{"compound": "orthorhombic B2CoFe", "space_group": "Amm2, #38", "method": "r²SCAN", "remark": "other calculations of this phase find no net moment", "net moment [μB/formula unit]": 1.17}